Calculations on In2Ga2P3Sb (space group Cmm2) with PBEsol yield a volume of the unit cell (16 atoms) of 394.9 Å³.
Calculations on RhSn4 (space group C2/m, monoclinic) with r²SCAN yield a volume of the unit cell (Z = 4) of 489.6 Å³.